Simulation summary

According to r2SCAN meta-GGA, monoclinic Na8AuHg2 (C2/m, #12) has an interband ε2 (3 eV) of 1.4 and an interband ε2 (5 eV) of 1.6.
At the r2SCAN meta-GGA level, orthorhombic Cu2PtGa (Pmmn, #59) shows an interband ε2 (0.5 eV) of 61, an interband ε2 (0.75 eV) of 38, an interband ε2 (1 eV) of 28, an interband ε2 (1.25 eV) of 24, an interband ε2 (1.5 eV) of 17 and an interband ε2 (2 eV) of 13.
According to r2SCAN meta-GGA, Y6CP2Se3 (C2/m) has an interband ε2 (0.5 eV) of 6.9, an interband ε2 (0.75 eV) of 3.3, an interband ε2 (1 eV) of 2.3, an interband ε2 (1.25 eV) of 1.9, an interband ε2 (1.5 eV) of 1.7 and an interband ε2 (2 eV) of 2.6.
According to r2SCAN meta-GGA, tetragonal CaNiSi3 (I4mm, #107) has an interband ε2 (0.5 eV) of 64, an interband ε2 (0.75 eV) of 42, an interband ε2 (1 eV) of 40, an interband ε2 (1.25 eV) of 26, an interband ε2 (1.5 eV) of 17 and an interband ε2 (2 eV) of 16.